Cd2GeSe4 (Pmn2_1); HSEsol; cell volume V (Z = 2) 379.8 Å³
La2Cu2O5 (P4_2/m); HSE06 hybrid DFT; unit cell volume 243.9 Å³; number of formula units Z 2; volume per atom 13.55 Å³
Lu2Po3 (R-3m); HSE06+D3; unit cell volume (hexagonal axes) 498.0 Å³; number of atoms in the cell 15
MgCd2Zn2Se5 (C2/m); MACE-MPA-0 (machine-learned potential); unit cell volume 428.6 Å³; number of formula units Z 2; volume per atom 21.43 Å³
Al2NP (P3m1); r2SCAN meta-GGA; volume of the unit cell 59.94 Å³; number of atoms in the cell 4
In3Ga (Pm-3m); DFT-LDA; unit cell volume 91.19 Å³; number of atoms in the cell 4; volume per atom 22.80 Å³
Cs2CrF4 (Cmce); r²SCAN+U; cell volume 567.0 Å³; number of atoms in the cell 28
SnGe2O6 (C2/c); r2SCAN meta-GGA; unit cell volume 480.1 Å³; number of atoms in the cell 36; volume per atom 13.34 Å³
HgP4 (P2_1/c); r2SCAN meta-GGA; unit-cell volume 217.3 Å³; number of atoms in the cell 10
TiNbSi2As2 (P4mm); PET-OMAD-S (machine-learned potential); cell volume V 93.62 Å³; number of atoms in the cell 6
Sc3In2N5 (R-3m); PET-MAD-S 1.6 (machine-learned potential); volume of the conventional unit cell (hexagonal axes) 353.4 Å³; number of formula units Z 3
Mo5Ge3 (P6_3/mcm); r²SCAN+D3; cell volume 240.2 Å³; number of formula units Z 2; volume per atom 15.01 Å³
SrRh2 (Fd-3m); r²SCAN+rVV10; unit-cell volume 449.3 Å³; number of atoms in the cell 24; volume per atom 18.72 Å³
VNb2N3 (P-62m); r2SCAN meta-GGA; volume of the conventional unit cell (Z = 2) 122.1 Å³
Ti2Ru3PtAl2 (I-4m2); DFT (PBEsol); volume of the conventional unit cell (Z = 2) 221.0 Å³
Li2CeSe3 (Cmmm); r²SCAN+rVV10; unit-cell volume (12 atoms) 295.9 Å³
HfNb3N4 (Pm-3m); r2SCAN meta-GGA; volume of the conventional unit cell 87.38 Å³; number of atoms in the cell 8; volume per atom 10.92 Å³
ScZrAsP (P4/nmm); r²SCAN+rVV10; conventional cell volume (Z = 2) 154.0 Å³; volume per atom 19.25 Å³
CaYMoO4 (P4122); r²SCAN+U; unit cell volume 409.1 Å³; number of formula units Z 4
WAg3 (Pmmm); HSE06 hybrid DFT; unit-cell volume (4 atoms) 67.78 Å³
Fe3CoPtNi3 (Pmm2); EAM (force field); unit cell volume (Z = 1) 91.32 Å³
Sr3YO4 (I-43m); r²SCAN+rVV10; unit cell volume 1019 Å³; number of atoms in the cell 64; volume per atom 15.92 Å³
Lu3PtAl3Si2 (P-62m); r2SCAN meta-GGA; conventional cell volume 163.9 Å³; number of formula units Z 1
V2F9 (P1); r²SCAN+U; conventional cell volume (11 atoms) 141.7 Å³
GaInO3 (R-3); r2SCAN meta-GGA; conventional cell volume (hexagonal axes, Z = 6) 336.0 Å³
C5H3O4 (P21/c); r2SCAN meta-GGA; unit cell volume (48 atoms) 536.2 Å³
Ba2LaMn3O7 (Pmmm); r2SCAN meta-GGA; unit cell volume (Z = 1) 185.1 Å³
Sb8S9 (R-3m); r²SCAN+rVV10; volume of the unit cell (hexagonal axes) 1296 Å³; number of atoms in the cell 51
rock salt scandium nitride; DFT (PBE); cell volume (Z = 4) 91.88 Å³; volume per atom 11.48 Å³
NiCr(BO3)2 (R-3); r²SCAN+U; unit cell volume (hexagonal axes) 258.6 Å³; number of atoms in the cell 30
NaTbO2 (R-3m); r2SCAN meta-GGA; conventional cell volume (hexagonal axes) 167.3 Å³; number of atoms in the cell 12; volume per atom 13.94 Å³
Pd2Ge (I4/mmm); r2SCAN meta-GGA; volume of the conventional unit cell (Z = 2) 98.61 Å³